{"formula": "triclinic C17H16N4S", "sg": "P-1, no. 2", "xc": "r²SCAN+rVV10 shifted to the HSE06 gap", "refractive index at 589 nm (at 41° from b)": 1.59, "refractive index at 589 nm (at 47° from a)": 2.17, "refractive index at 589 nm (at 21° from c)": 2.56}
{"formula": "trigonal RbCrSnCl6", "sg": "P312, no. 149", "xc": "r²SCAN+U+rVV10 shifted to the HSE06 gap", "refractive index at 589 nm (across c)": 1.93, "refractive index at 589 nm (along c)": 1.84}
{"formula": "monoclinic Cs3NbH8", "sg": "Cm, no. 8", "xc": "r²SCAN shifted to the HSE06 gap", "refractive index at 589 nm (at 10° from c)": 1.83, "refractive index at 589 nm (nearly perpendicular to the bc plane)": 1.84, "refractive index at 589 nm (along b)": 1.84}
{"formula": "monoclinic LiInWF6", "sg": "C2/c, no. 15", "xc": "r²SCAN+U shifted to the HSE06 gap", "refractive index at 589 nm (at 41° from c)": 1.73, "refractive index at 589 nm (along b)": 1.76, "refractive index at 589 nm (at 42° from a)": 1.85}
{"formula": "rhombohedral Na2AgBiBr6", "sg": "R3, no. 146", "xc": "r²SCAN shifted to the HSE06 gap+SOC", "refractive index at 589 nm (across c)": 2.32, "refractive index at 589 nm (along c)": 2.36}
{"formula": "trigonal Sr2H3I", "sg": "P-3m1, no. 164", "xc": "r²SCAN shifted to the HSE06 gap", "refractive index at 589 nm (across c)": 2.12, "refractive index at 589 nm (along c)": 2.09}
{"formula": "monoclinic C3H4F3NO", "sg": "P21/c, no. 14", "xc": "r²SCAN+rVV10 shifted to the HSE06 gap", "refractive index at 589 nm (at 18° from c)": 1.41, "refractive index at 589 nm (along b)": 1.49, "refractive index at 589 nm (at 38° from a)": 1.60}
{"formula": "orthorhombic CaGdCuTe3", "sg": "Cmcm, no. 63", "xc": "r²SCAN+rVV10 shifted to the HSE06 gap", "refractive index at 589 nm (along a)": 3.43, "refractive index at 589 nm (along b)": 3.57, "refractive index at 589 nm (along c)": 3.59}
{"formula": "triclinic Ho4Zr3O12", "sg": "P-1, no. 2", "xc": "r²SCAN shifted to the HSE06 gap", "refractive index at 589 nm (at 42° from c)": 1.99, "refractive index at 589 nm (at 42° from b)": 2.03, "refractive index at 589 nm (at 48° from b)": 2.04}
{"formula": "triclinic Na4TiO4", "sg": "P-1, no. 2", "xc": "r²SCAN shifted to the HSE06 gap", "refractive index at 589 nm (at 25° from a)": 1.69, "refractive index at 589 nm (at 43° from b)": 1.69, "refractive index at 589 nm (at 30° from c)": 1.72}
{"formula": "Y2Si2O7", "sg": "Pnma", "measured": "Y2Si2O7 (phase not stated): refractive index = 1.738 (at 589 nm, middle principal value)", "xc": "r²SCAN shifted to the HSE06 gap", "refractive index at 589 nm (along a)": 1.74, "refractive index at 589 nm (along b)": 1.75, "refractive index at 589 nm (along c)": 1.74}
{"formula": "monoclinic Mn3SnO6", "sg": "Pc, no. 7", "xc": "r²SCAN+U shifted to the HSE06 gap", "refractive index at 589 nm (nearly perpendicular to the ab plane)": 2.19, "refractive index at 589 nm (at 8° from a)": 2.72, "refractive index at 589 nm (along b)": 3.18}
{"formula": "orthorhombic CsPO3", "sg": "Pnma, no. 62", "xc": "r²SCAN shifted to the HSE06 gap", "refractive index at 589 nm (along a)": 1.54, "refractive index at 589 nm (along b)": 1.57, "refractive index at 589 nm (along c)": 1.55}
{"formula": "tetragonal Li4NpS5", "sg": "I4/m, no. 87", "xc": "r²SCAN shifted to the HSE06 gap", "refractive index at 589 nm (across c)": 3.51, "refractive index at 589 nm (along c)": 2.05}
{"formula": "tetragonal Ba2GaMoO6", "sg": "I4/mmm, no. 139", "xc": "r²SCAN+U shifted to the HSE06 gap", "refractive index at 589 nm (across c)": 2.30, "refractive index at 589 nm (along c)": 2.41}
{"formula": "orthorhombic NaCd2GaF8", "sg": "Cmmm, no. 65", "xc": "r²SCAN shifted to the HSE06 gap", "refractive index at 589 nm (along a)": 1.46, "refractive index at 589 nm (along b)": 1.47, "refractive index at 589 nm (along c)": 1.49}
{"formula": "monoclinic Cs3La2PuS6", "sg": "C2/m, no. 12", "xc": "r²SCAN+rVV10 shifted to the HSE06 gap", "refractive index at 589 nm (nearly perpendicular to the ab plane)": 2.07, "refractive index at 589 nm (at 4° from a)": 2.18, "refractive index at 589 nm (along b)": 2.19}
{"formula": "trigonal CsV2SbO8", "sg": "P-3, no. 147", "xc": "r²SCAN shifted to the HSE06 gap", "refractive index at 589 nm (across c)": 1.85, "refractive index at 589 nm (along c)": 1.94}
{"formula": "GdTaO4", "sg": "Cmc21", "xc": "r²SCAN shifted to the HSE06 gap", "refractive index at 589 nm (along a)": 2.14, "refractive index at 589 nm (along b)": 2.13, "refractive index at 589 nm (along c)": 2.10}
{"formula": "Tl2HfSi2O7", "sg": "P21/m", "xc": "r²SCAN shifted to the HSE06 gap", "refractive index at 589 nm (at 20° from a)": 1.96, "refractive index at 589 nm (along b)": 2.03, "refractive index at 589 nm (at 38° from c)": 2.05}
{"formula": "CaHfGe2O7", "sg": "C2", "xc": "r²SCAN shifted to the HSE06 gap", "refractive index at 589 nm (at 18° from c)": 1.78, "refractive index at 589 nm (along b)": 1.81, "refractive index at 589 nm (at 30° from a)": 1.82}
{"formula": "triclinic Cr2Ti3Nb(PO4)6", "sg": "P1, no. 1", "xc": "r²SCAN+U shifted to the HSE06 gap", "refractive index at 589 nm (at 33° from a)": 1.67, "refractive index at 589 nm (at 57° from a)": 1.72, "refractive index at 589 nm (at 6° from c)": 1.81}
{"formula": "orthorhombic Sr2ScAlS5", "sg": "Cmc21, no. 36", "xc": "r²SCAN shifted to the HSE06 gap", "refractive index at 589 nm (along a)": 2.38, "refractive index at 589 nm (along b)": 2.35, "refractive index at 589 nm (along c)": 2.33}
{"formula": "(NH4)2MoO4", "sg": "C2/m", "xc": "r²SCAN+rVV10 shifted to the HSE06 gap", "refractive index at 589 nm (along b)": 1.77, "refractive index at 589 nm (at 11° from c)": 1.77, "refractive index at 589 nm (at 17° from a)": 1.79}
{"formula": "rhombohedral LaZnAsSe", "sg": "R-3m, no. 166", "xc": "r²SCAN+rVV10 shifted to the HSE06 gap", "refractive index at 589 nm (across c)": 3.62, "refractive index at 589 nm (along c)": 3.35}
{"formula": "hexagonal Ba3Rh2WO9", "sg": "P63/mmc, no. 194", "xc": "r²SCAN shifted to the HSE06 gap", "refractive index at 589 nm (across c)": 2.44, "refractive index at 589 nm (along c)": 2.52}
{"formula": "monoclinic Na2Sn3Br8", "sg": "C2/m, no. 12", "xc": "r²SCAN+rVV10 shifted to the HSE06 gap", "refractive index at 589 nm (along b)": 2.25, "refractive index at 589 nm (at 43° from c)": 2.25, "refractive index at 589 nm (at 44° from a)": 2.27}
{"formula": "Ba2BiGa11O20", "sg": "Cm", "xc": "r²SCAN shifted to the HSE06 gap", "refractive index at 589 nm (along b)": 1.87, "refractive index at 589 nm (at 23° from a)": 1.87, "refractive index at 589 nm (at 41° from c)": 1.89}
{"formula": "Rb2Cd2PdCl8", "sg": "C2/m", "xc": "r²SCAN+rVV10 shifted to the HSE06 gap", "refractive index at 589 nm (at 35° from c)": 1.80, "refractive index at 589 nm (along b)": 1.87, "refractive index at 589 nm (at 53° from a)": 1.96}
{"formula": "rhombohedral Ca2CuO2Br", "sg": "R-3m, no. 166", "xc": "r²SCAN shifted to the HSE06 gap", "refractive index at 589 nm (across c)": 1.99, "refractive index at 589 nm (along c)": 1.90}
{"formula": "triclinic C17H16Cl2N2", "sg": "P-1, no. 2", "xc": "r²SCAN+rVV10 shifted to the HSE06 gap", "refractive index at 589 nm (at 37° from a)": 1.81, "refractive index at 589 nm (at 39° from c)": 1.84, "refractive index at 589 nm (at 28° from b)": 1.97}
{"formula": "orthorhombic BiSeBr", "sg": "Pnma, no. 62", "xc": "r²SCAN+rVV10 shifted to the HSE06 gap", "refractive index at 589 nm (along a)": 3.10, "refractive index at 589 nm (along b)": 3.41, "refractive index at 589 nm (along c)": 3.36}